Computed values

Calculations on Cu₃InO₆ (P1̄, no. 2) with r²SCAN yield a unit-cell volume (Z = 8) of 1021 Å³ and a volume per atom of 12.76 Å³.
Calculations on ordered CuGa₀.₂₅Al₁.₇₅ (R3m, no. 160) with MACE-MPA-0 (machine-learned potential) yield a conventional cell volume (hexagonal axes, 36 atoms) of 582.7 Å³.
With r²SCAN, we obtain for TaRuCoAl (Pmmm, no. 47) a conventional cell volume (4 atoms) of 55.75 Å³.
Calculations on Ti₃N (Cmmm, no. 65) with optPBE-vdW yield a cell volume (8 atoms) of 111.1 Å³.
With PBE, we obtain for PtNi3GeSi3 (Pm) a cell volume of 107.8 Å³, a number of formula units Z of 1 and a volume per atom of 13.47 Å³.
With LDA, we obtain for CdZnO2 (R3m) a cell volume (hexagonal axes) of 161.9 Å³ and a number of formula units Z of 3.
Calculations on Ba₂PdSi (R3m, no. 160) with r2SCAN+rVV10 yield a unit cell volume (hexagonal axes, Z = 3) of 446.8 Å³.
With WC, we obtain for YAu₃ (Pmmn, no. 59) a volume of the conventional unit cell of 154.9 Å³ and a number of atoms in the cell of 8.
With PET-OMat-S (machine-learned potential), we obtain for NbVSi₂ (Cmmm, no. 65) a cell volume V of 116.6 Å³ and a number of formula units Z of 2.
Calculations on Sc2CoCrO6 (R-3) with SevenNet-l3i5 (machine-learned potential) yield a cell volume V (hexagonal axes) of 318.7 Å³ and a number of atoms in the cell of 30.
With PBEsol, we obtain for AuIn₃ (P6₃/mmc, no. 194) a volume of the conventional unit cell (Z = 2) of 208.4 Å³ and a volume per atom of 26.05 Å³.
With r2SCANh, we obtain for ZrSn2Se4 (Pbam) a volume of the unit cell (Z = 2) of 426.6 Å³.
Calculations on Ti₂N₂F (I4/mmm, no. 139) with r²SCAN yield a cell volume of 105.1 Å³ and a number of atoms in the cell of 10.
With r²SCAN, we obtain for BaSbO3 (R-3) a unit cell volume (hexagonal axes, 30 atoms) of 457.9 Å³ and a volume per atom of 15.26 Å³.
With r²SCAN, we obtain for CoZnAl2 (P4/mmm) a volume of the conventional unit cell of 106.8 Å³, a number of atoms in the cell of 8 and a volume per atom of 13.35 Å³.
Calculations on tetragonal GeO₂ with AM05 yield a conventional cell volume of 56.46 Å³ and a number of atoms in the cell of 6.
With PBE, we obtain for AgAl (P6̄m2, no. 187) a cell volume V of 33.89 Å³, a number of atoms in the cell of 2 and a volume per atom of 16.94 Å³.
Calculations on TlSe-type TlInSe₂ with LDA yield a cell volume V of 416.7 Å³, a number of formula units Z of 4 and a volume per atom of 26.05 Å³.
Calculations on K₂CuF₄ (C2/m, no. 12) with optB88-vdW yield a unit cell volume of 207.0 Å³ and a number of formula units Z of 2.
Calculations on CaCu₆Ga₂ (P4/mmm, no. 123) with PBEsol yield a unit-cell volume of 131.1 Å³ and a number of atoms in the cell of 9.
With HSE06, we obtain for CaNiAlSi₂ (I4̄m2, no. 119) a unit-cell volume (10 atoms) of 164.3 Å³.
Calculations on SnCd₃SSe₃ (Fmm2, no. 42) with PBEsol yield a volume of the conventional unit cell of 722.9 Å³ and a number of atoms in the cell of 32.
With r²SCAN, we obtain for Ca₄AsSeSCl (I4̄m2, no. 119) a unit-cell volume (16 atoms) of 403.2 Å³.
Calculations on WPt (Pmma, no. 51) with EAM (force field) yield a cell volume of 67.03 Å³ and a number of formula units Z of 2.
Calculations on cadmoselite (CdSe) with LDA yield a cell volume of 108.3 Å³ and a number of atoms in the cell of 4.
Calculations on CuSe (P4/nmm, no. 129) with rev-vdW-DF2 yield a conventional cell volume (4 atoms) of 75.51 Å³ and a volume per atom of 18.88 Å³.
With PBEsol, we obtain for ThIn2F6 (P-62m) a volume of the unit cell (Z = 1) of 152.2 Å³.
Calculations on SrCaSb₄ (P1̄, no. 2) with HISS yield a volume of the unit cell of 372.0 Å³ and a number of formula units Z of 2.
Calculations on RbZn₂BO₃Cl₂ (R32, no. 155) with HSE06 yield a unit-cell volume (hexagonal axes, Z = 3) of 596.8 Å³.
With HSE06, we obtain for GaAlSb₂ (R3m, no. 160) a volume of the conventional unit cell (hexagonal axes) of 699.5 Å³ and a number of formula units Z of 6.
Calculations on Fe₆Co₂NiSi₃ (Imm2, no. 44) with r²SCAN yield a volume of the unit cell of 261.3 Å³ and a number of formula units Z of 2.
Calculations on LiTiIrSi (F-43m) with PBEsol yield a unit-cell volume (Z = 4) of 208.4 Å³.